Simulation summary

At the LDA level, Ga1 Pt1 Sc2 (P4/mmm, #123) shows an E_f of -0.97 eV per atom. According to HSE06, B4 Ta1 Zr1 (P6/mmm, #191) (remark: doubtful: it includes the strain energy of another functional's geometry) has an E_f of -0.93 eV per atom. According to r²SCAN+U, TlMnF4·H2O (C2/c) has an E_f of -2.08 eV per atom. According to r²SCAN+rVV10, Hf2InP (P63/mmc) has an E_f of -0.88 eV per atom.